First-principles data

Crystal & Symmetry & System & Method & Remark & ω_max(Γ) [cm⁻¹] \\
\hline
Ca6InGaO2 & Fm-3m & at 4 GPa & N12 & without LO-TO splitting & 359 \\